At the r²SCAN level, beta-PrZnPO (space group R-3m) shows a lattice thermal conductivity along the most conductive direction at room temperature (BTE, r2SCAN) of 11.51 W/m·K. According to r²SCAN+rVV10, amorphous Hf59Ti24Ta17 oxide (remark: a learned potential made the glass; this method failed its lab check; its conductivities tend to be low) has an Allen–Feldman (AF) thermal conductivity at room temperature of 0.844 W/m·K and a heat diffusivity at room temperature of 0.334 mm²/s.